Calculated properties

crystal & symmetry & method & result \\
\hline
Ag5MgCl12 & C2/m & r2SCAN+rVV10 & number of electrons in occupied 4d states per Ag atom 9.5; VBM-referenced center of mass of the occupied Ag 4d partial DOS -3.25 eV; number of electrons in occupied 3p states per Cl atom 5.5; VBM-referenced center of mass of the occupied Cl 3p partial DOS -2.53 eV \\
As3 Si3 Ti10 & P6̄2m, #189 & r2SCAN & avg. Bader vol. (Ti) 11.6 Å3; avg. Bader vol. (Si) 22.1 Å3; avg. Bader vol. (As) 22.2 Å3 \\